Calculated properties

dielectric-dependent PBE0 gives a-Al0.6Sr0.4O1.3 deposited on GaN (remark: a learned potential made the glass) a calculated insulator gap of 6.157 eV. dielectric-dependent PBE0 predicts that amorphous Al0.7Mg0.3O0.98N0.25 on GaN (remark: a learned potential made the glass) has a calculated insulator gap of 5.58 eV. dielectric-dependent PBE0 gives a-Sc2Si2O7 deposited on GaAs (remark: a learned potential made the glass; this method failed its lab check) a calculated insulator gap of 7.460 eV. dielectric-dependent PBE0 gives amorphous Ti0.6Zr0.4O2 on monolayer MoTe2 (remark: a learned potential made the glass; this method failed its lab check) a calculated insulator gap of 4.968 eV. dielectric-dependent PBE0 predicts that a-Ta0.8Al0.2O2.3 deposited on 4H-SiC (remark: a learned potential made the glass) has a calculated insulator gap of 5.669 eV. dielectric-dependent PBE0 predicts that amorphous B0.5Si0.5O1.07N0.46 on Ge (remark: a learned potential made the glass; this method failed its lab check) has a calculated insulator gap of 7.592 eV. dielectric-dependent PBE0 predicts that a-Ta0.6Al0.4O2.1 deposited on InGaAs2 (remark: a learned potential made the glass; this method failed its lab check) has a calculated insulator gap of 6.367 eV. dielectric-dependent PBE0 gives a-Al0.9Y0.1O1.5 deposited on SiGe (remark: a learned potential made the glass; this method failed its lab check) a calculated insulator gap of 7.048 eV. dielectric-dependent PBE0 gives a-Nb0.8La0.2O2.3 deposited on GaN (remark: a learned potential made the glass) a calculated insulator gap of 5.261 eV. dielectric-dependent PBE0 gives a-Si0.8Ti0.2O1.71N0.19 deposited on 4H-SiC (remark: a learned potential made the glass) a calculated insulator gap of 6.875 eV.